{"compound": "Rh₂Te", "space_group": "#189", "method": "r²SCAN", "volume per atom [A^3/atom]": 17}
{"compound": "Tl₂InCrBr₆", "space_group": "#14", "method": "r2SCAN+U+rVV10", "Cr 3d orbital occupancy per atom": 4.6, "Cr 3d-band center vs. VBM (occupied states) [eV]": -3.08, "Br 4p orbital occupancy per atom": 5.4, "Br 4p-band center vs. VBM (occupied states) [eV]": -2.89}
{"compound": "YFe(AsO4)2", "space_group": "I-4m2", "method": "HSE", "high-frequency relative permittivity": 3.99, "refractive index n": 2.00, "birefringence": 0.202, "reflectivity below the band gap": 0.111, "optical polarizability [Å³ per formula unit]": 17.2}
{"compound": "trigonal strontium digermanide", "method": "r²SCAN", "r2SCAN resistivity of a square wire of width 8 nm at 300 K, including any spin-orbit correction [uOhm cm]": 143.4, "Drude momentum relaxation time of electrons at 300 K in r2SCAN, with any spin-orbit coupling correction included [fs]": 35.0, "r2SCAN Ziman electron-phonon resistivity at 77 K, SOC-corrected where applicable [uOhm cm]": 9.45, "ω_p (r2SCAN + SOC correction, if any) [eV]": 1.58, "temperature coefficient of the phonon-limited resistivity at 300 K (r2SCAN, with any spin-orbit correction) [% per K]": 0.358, "ratio of worst-direction to best-direction resistivity in r2SCAN, after any SOC correction": 2.73}
{"compound": "defect chalcopyrite CdAl₂Te₄", "space_group": "#82", "system": "V_Cd center", "method": "r2SCAN+rVV10 with HSE06 band edges", "zero-phonon line for electron capture in charge state -1 [eV]": 1.51, "reorganisation energy λ for electron capture by a centre of charge -1 [eV]": 0.25, "mean energy of the phonons coupled to electron capture by a center of charge -1 [meV]": 26, "classical energy barrier to non-radiative electron capture by the defect in charge state -1 [eV]": 1.57, "free-to-bound emission peak (radiative electron capture, initial q = -1) [eV]": 1.26, "luminescence band width at 300 K for capture of an electron by the defect with charge -1 [eV]": 0.28}
{"compound": "CaHfSi₂O₇", "space_group": "#5", "method": "DFT-LDA", "mean high-frequency relative permittivity": 3.316, "zero-frequency electronic refractive index (directional average)": 1.821}
{"compound": "LaScZn₂In₂", "space_group": "#156", "method": "r²SCAN", "incompressibility [GPa]": 68}
{"compound": "Al₃P₂Sb", "space_group": "#119", "system": "(001) plane strained biaxially by -1%", "method": "HSE", "theoretical bandgap [eV]": 1.5}
{"compound": "HfS2", "system": "N substituting for S in a sheet, 1 in 24", "method": "r²SCAN", "remark": "doubtful", "workfunction [eV]": 6.9}
{"compound": "ZrTaNb₄W₂S₁₆", "space_group": "#38", "method": "r2SCAN+D3(BJ)", "calculated density [g/cm³]": 5.418, "⟨d_NN⟩ [Å]": 2.444, "a-axis lattice constant [Å]": 12.23, "b [Å]": 6.641, "lattice constant c [Å]": 11.51, "mean bond length at the Ta site for 6-fold coordination [Å]": 2.462}
{"compound": "β-barium hexafluorozirconate", "system": "positive charge carriers (holes)", "method": "r2SCAN with spin–orbit coupling", "Seebeck coefficient (1e+18 cm⁻³ doping, 600 K) [μV K⁻¹]": 809, "Seebeck coefficient (1e+19 cm⁻³ doping, 600 K) [μV K⁻¹]": 611, "Seebeck coefficient (1e+20 cm⁻³ doping, 600 K) [μV K⁻¹]": 414, "Seebeck coefficient (1e+21 cm⁻³ doping, 600 K) [μV K⁻¹]": 222}
{"compound": "PtAg₃Ga₄", "space_group": "#146", "method": "r²SCAN", "calculated density [g/cm³]": 10.07, "⟨d_NN⟩ [Å]": 2.650, "a-axis lattice constant [Å]": 7.199, "lattice constant c [Å]": 8.787, "mean distance d_avg of the 13 nearest atoms from the Ag site [Å]": 2.914}